When rhombohedral NaSmTe₂ (#166) (at 300 K) is calculated with r2SCAN+rVV10, the frequency below which heat is carried (50%) is 48 cm-1 and the frequency below which heat is carried (90%) is 106 cm-1.

We ran DFT-r2SCAN on monoclinic Y₄Nb₂Sn₃C₃ (#15) and found that its nearest neighbours (Nb–C) is 2.16 Å, its nearest neighbours (Y–C) is 2.47 Å and its nearest neighbours (Sn–Sn) is 2.97 Å.